Simulation summary

Al₃₂C₁₆TeSe₇S₈ (space group I4̄) by r2SCANh -> cell volume V 2033 Å³, number of formula units Z 2, volume per atom 15.88 Å³
Sr2Ca2Mg2Sb2AsP (space group Cm) by r²SCAN -> cell volume (20 atoms) 574.3 Å³, volume per atom 28.72 Å³
Sc₄GaAlN₆ (space group Amm2) by GGA-PBEsol -> conventional cell volume (24 atoms) 252.4 Å³, volume per atom 10.52 Å³
YPd₂Tl₃ (space group P6/mmm) by r2SCAN+D3(BJ) -> unit-cell volume (6 atoms) 134.1 Å³
Cu (space group Fm-3m) by LDA -> volume of the conventional unit cell (4 atoms) 43.93 Å³
Cu2InGaS4 (space group I-42m) by r2SCAN+rVV10 -> unit cell volume 313.4 Å³, number of atoms in the cell 16, volume per atom 19.59 Å³
KNa₂NbO₄ (space group Pc) by r²SCAN -> cell volume V (Z = 2) 280.8 Å³, volume per atom 17.55 Å³
Cd₂AsCl (space group R3m) by PBE+D3(BJ) -> volume of the unit cell (hexagonal axes) 350.4 Å³, number of formula units Z 3